DFT results

| Crystal | Space group | Method | Unit cell volume [Å³] | Number of atoms in the cell |
|---|---|---|---|---|
| Y6GeTe3Se2 | C2/m | r2SCAN | 647.5 | 24 |